{"formula": "amorphous Fe55B25Co20 alloy", "xc": "r2SCAN meta-GGA", "remark": "a learned potential made the glass; this method failed its lab check", "phonon thermal conductivity at room temperature [W/m-K]": 0.85}
{"formula": "amorphous Fe39B33Co28 alloy", "xc": "r2SCAN meta-GGA", "remark": "a learned potential made the glass; this method failed its lab check", "phonon thermal conductivity at room temperature [W/m-K]": 0.88}